DFT results

Formula; Symmetry; Functional; Remark; Result
ScPtZn; Cmcm, #63; r2SCAN; -; unit-cell volume (Z = 4) 205.2 Å³
YInAl4N6; Cm, #8; PET-OMAD-S (machine-learned potential); -; unit-cell volume (24 atoms) 291.2 Å³
CsCdAs3O6; R3; r2SCAN; -; "unit-cell volume (hexagonal axes) 663.6 Å³; number of atoms in the cell 33"
TiAu2; I4/mmm, #139; r2SCAN; -; unit-cell volume (Z = 2) 101.2 Å³
U2Fe3Al; P63/mmc, #194; PBEsol; doubtful; unit-cell volume (Z = 2) 170.2 Å³
GaIn3As4; P-3m1, #164; PBEsol; -; "unit-cell volume 174.7 Å³; number of atoms in the cell 8; volume per atom 21.83 Å³"
Ti2ZnBi; P4/mmm, #123; r2SCAN; -; "unit-cell volume 75.20 Å³; number of atoms in the cell 4; volume per atom 18.80 Å³"
CaTi2SnO6; Pmn21, #31; r2SCAN; -; "unit-cell volume (20 atoms) 239.0 Å³; volume per atom 11.95 Å³"
Cd3Sn3Se5Te; P3m1, #156; PET-MAD-S 1.6 (machine-learned potential); -; "unit-cell volume 405.0 Å³; number of formula units Z 1"
Co2Te3; R-3, #148; PBE+D2; -; unit-cell volume (hexagonal axes, Z = 6) 617.0 Å³
AlB3P4; Pmm2, #25; PBE+D3; -; "unit-cell volume 143.8 Å³; number of atoms in the cell 8"
Sn3Pb3Si2; P3m1; PBE; -; "unit-cell volume 275.4 Å³; number of formula units Z 1"